Calculations on selenium replacing magnesium ($\mathrm{Se_{Mg}}$) in CaIrO3-type magnesium metasilicate (substituted fraction x = 1/6) with MACE-MPA-0 (machine-learned potential) yield a ΔE$_{sub}$ of 7.6 eV.
With MACE-MPA-0 (machine-learned potential), we obtain for Zn substituting for Ge in CoNi5Ge2 (space group Pbam) (1 in 8) a ΔE$_{sub}$ of 0.6 eV.
Calculations on Hf substituting for La (site 2 of 2) in La6RuIr2Rh (space group R3) (1 in 18) with r2SCAN+SOC (remark: doubtful: it includes the strain energy of another functional's geometry) yield a ΔE$_{sub}$ of 0.5 eV.
With PBEsol, we obtain for hafnium replacing tantalum ($\mathrm{Hf_{Ta}}$) in TaW$_{6}$Mo (space group P4/mmm) (substituted fraction x = 1/4) a ΔE$_{sub}$ of 0.3 eV.